r2SCAN+D3(BJ) run on HfS3SeTa (Pm), freestanding sheet, 3 monolayers finished: cleavage energy Ecl = 0.44 J m-2
DFT-r2SCAN run on Y2ZnRhO6 (P21/c) finished: elastic tensor component C44 = 94.3 GPa, elastic tensor component C55 = 58.9 GPa, elastic tensor component C66 = 70.5 GPa, elastic tensor component C15 = 0.0 GPa, elastic tensor component C25 = 2.9 GPa, elastic tensor component C35 = -8.3 GPa
PET-OMat-S (machine-learned potential) run on Cl6Na2Ti (P-3m1) (remark: doubtful: it relaxed to a cell whose proportions differ from the given one's by over 8%) finished: mean atomic volume = 30.3 Å³/atom
r2SCAN+U run on Ba2FeO6Zr (Fm-3m) finished: modulus of elasticity in shear = 68.5 GPa, elastic modulus (E) = 179 GPa, Poisson's ratio ν = 0.30, ρ = 6.34 g/cm³, K = 151 GPa, AU = 1.2
r2SCAN+rVV10 run on C14H14N4O6 (P-1) finished: electron effective mass me* at 20° to [1−10] = 2.6 m₀, electron effective mass me* at 18° to [110] = 3.9 m₀
DFT-r2SCAN run on GaHfRh2 (Fm-3m) finished: log-log slope of magnetic moment versus volume = 7.41, K = 202 GPa
HSE06 + spin-orbit coupling run on AlO4P (P6_222), CB electrons finished: 300 K Seebeck coefficient when doped to 1e+18 carriers per cubic centimeter = -413 μV K⁻¹, 300 K Seebeck coefficient when doped to 1e+19 carriers per cubic centimeter = -220 μV K⁻¹, 300 K Seebeck coefficient when doped to 1e+20 carriers per cubic centimeter = -72 μV K⁻¹
r2SCAN+rVV10 run on GaAs(110) grown on cubic PbTiO3(110) finished: shortest interfacial contact distance = 1.92 Å, dipole potential step across the interface = 1.45 eV